Li2Ni3P (P-3m1) by DFT-PBE → cell volume V (6 atoms) 62.58 Å³
PtAg3 (Pm-3m) by DFT-PBEsol → unit cell volume 64.52 Å³, number of atoms in the cell 4
AlSb (F-43m) by DFT-PBEsol → unit cell volume (8 atoms) 234.8 Å³, volume per atom 29.34 Å³
Mn3Ni6InGa2 (P-3m1) by DFT-r2SCAN → volume of the conventional unit cell 151.1 Å³, number of formula units Z 1, volume per atom 12.59 Å³
In2PAs (R3m) by WC → unit cell volume (hexagonal axes) 327.9 Å³, number of formula units Z 3
YAg (Pm-3m) by SevenNet-l3i5 (machine-learned potential) → unit cell volume 48.74 Å³, number of atoms in the cell 2, volume per atom 24.37 Å³
TiTaAuN (R-3m) by DFT-r2SCAN → unit cell volume (hexagonal axes) 334.8 Å³, number of formula units Z 6, volume per atom 13.95 Å³
B1 AgCl by DFT-PBE → cell volume (8 atoms) 176.1 Å³, volume per atom 22.02 Å³